Computed values

[PBEsol with the coupling to phonons] cubic perovskite BaNbO3: linear specific heat coefficient = 3.36 mJ/(mol K²)
[PBEsol with the coupling to phonons] Sc3TaN4 (Cmmm): linear specific heat coefficient = 6.15 mJ/(mol K²)
[PBEsol with the coupling to phonons] NbTcN (P4/nmm): linear specific heat coefficient = 5.71 mJ/(mol K²)
[PBEsol with the coupling to phonons] TaGe (Pnma): linear specific heat coefficient = 8.14 mJ/(mol K²)